When Cd2MgSe3 (Imm2) (bands: hse06, direction: fastest, kelvin: 300, field: 100, length: 50, height: 1.15) is calculated with ensemble Monte Carlo (on r²SCAN's valleys corrected by HSE06, with an input set by hand) (remark: with an input chosen by hand), the peak drift velocity v_p of electrons is 1.74 10⁷ cm/s, the field strength at which the electron drift velocity rises to 90% of its maximum is 31 kV/cm, the electric field at peak electron drift velocity is 40 kV/cm, the drop in electron drift velocity from its peak to its value at twice the peak field is 33 %, the electron drift velocity v_d at E = 100 kV/cm is 1.02 10⁷ cm/s and the mean electron energy ⟨E⟩ (F = 100 kV/cm) is 1.011 eV.
We ran ensemble Monte Carlo (on r²SCAN's valleys corrected by HSE06) on CdZn2O3 (Cc) and found that its peak drift velocity v_p of electrons is 2.79 10⁷ cm/s, its field strength at which the electron drift velocity rises to 90% of its maximum is 120 kV/cm, its μ_e along the field (Monte Carlo) is 840 cm² V⁻¹ s⁻¹ and its average electron velocity over the first 50 nm at 300 kV/cm is 3.65 10⁷ cm/s.
We ran ensemble Monte Carlo (on r²SCAN's valleys corrected by HSE06) on Zn4SeS3 (P63mc) (bands: hse06, direction: fastest, kelvin: 300, field: 100, length: 50) and found that its peak drift velocity v_p of electrons is 1.88 10⁷ cm/s, its field strength at which the electron drift velocity rises to 90% of its maximum is 43 kV/cm, its electric field at peak electron drift velocity is 56 kV/cm, its drop in electron drift velocity from its peak to its value at twice the peak field is 36 %, its electron drift velocity v_d at E = 100 kV/cm is 1.32 10⁷ cm/s and its mean electron energy ⟨E⟩ (F = 100 kV/cm) is 0.787 eV.
We ran ensemble Monte Carlo (on r²SCAN's valleys corrected by HSE06) on HfLi2N2 (P-3m1) (remark: still rising where the simulation ends) and found that its peak drift velocity v_p of electrons is 1.67 10⁷ cm/s.